Computed values

PdBiSbO6 in #149 | HSE06 + spin-orbit coupling | Sa (undoped, 900 K) -419 μV K⁻¹ | intrinsic Seebeck coefficient along the c axis at 900 K -157 μV K⁻¹
Ag2ScSi2 in #139 | vdW-DF-C09 | near-Fermi-level density of states (DOS, window half-width ≈ 0.2 eV) 0.285 states/eV per atom
Sr2(NO3)(OH)3 in P-62m, electrons | HSE06 + spin-orbit coupling | largest ratio of power factor to scattering time at room temperature 5.4 ×10¹⁰ W/(m K² s) | largest ratio of power factor to scattering time at 600 K 10 ×10¹⁰ W/(m K² s) | largest ratio of power factor to scattering time at 900 K 12 ×10¹⁰ W/(m K² s)
C14H4S12 in P-1 | r2SCAN+D3(BJ) | ΔEf 0.23 eV/atom